Computed values

With DFT-r2SCAN, we obtain for Ca$_2$In$_3$Pd in Pmm2, #25 an energy above hull of 74 meV/atom, a cohesive energy of 3.19 eV/atom, a states at Fermi level of 0.40 per eV per atom, an unenhanced Sommerfeld coefficient of 5.58 mJ/(mol K²) and a density of 5.84 g/cm³.
Calculations on SrYMg2Au4 in R-3m with DFT-r2SCAN yield an energy above hull of 42 meV/atom, a cohesive energy of 3.61 eV/atom, a states at Fermi level of 0.50 per eV per atom, an unenhanced Sommerfeld coefficient of 9.52 mJ/(mol K²), a density of 9.23 g/cm³ and a formation energy with spin-orbit coupling of -0.746 eV/atom.
With r²SCAN, harmonic, at constant volume, we obtain for calcite-type BInO$_3$ (element: O) a harmonic heat capacity at 298 K by r2SCAN of 79.0 J/(mol K).
With r²SCAN+rVV10, we obtain for S$_6$Ta$_2$W in C2/m, #12 an energy above hull of 84 meV/atom, a cohesive energy of 5.86 eV/atom, a states at Fermi level of 0.29 per eV per atom, an unenhanced Sommerfeld coefficient of 6.21 mJ/(mol K²), a density of 6.98 g/cm³ and a formation energy with spin-orbit coupling of -1.018 eV/atom.
Calculations on GePtU in Imm2, #44 with DFT-r2SCAN yield an energy above hull of 0.0 meV/atom, a cohesive energy of 5.88 eV/atom, a states at Fermi level of 0.47 per eV per atom, an unenhanced Sommerfeld coefficient of 3.33 mJ/(mol K²), a density of 13.96 g/cm³ and a formation energy with spin-orbit coupling of -0.868 eV/atom.
Calculations on BaGePt$_3$Si in Cmcm, #63 with DFT-r2SCAN yield an energy above hull of 78 meV/atom, a cohesive energy of 5.42 eV/atom, a states at Fermi level of 0.38 per eV per atom, an unenhanced Sommerfeld coefficient of 5.34 mJ/(mol K²), a density of 10.23 g/cm³ and a formation energy with spin-orbit coupling of -0.773 eV/atom.
Calculations on Ag$_8$AlMg$_2$ in Immm, #71 with DFT-r2SCAN yield an energy above hull of 62 meV/atom, a cohesive energy of 2.78 eV/atom, a states at Fermi level of 0.28 per eV per atom, an unenhanced Sommerfeld coefficient of 7.4 mJ/(mol K²) and a density of 8.00 g/cm³.
Calculations on Ge$_3$La$_3$Sc in R3c, #161 with PET-MAD, harmonic, on a structure that the potential relaxed and DFT didn't yield a ratio of the lowest phonon gap's upper edge to its lower (1 if there is no gap) by a learned potential of 1.06, a zero-point energy by a learned potential of 21.6 meV per atom and a vibrational entropy at 298 K by a learned potential of 292.6 J/(mol K).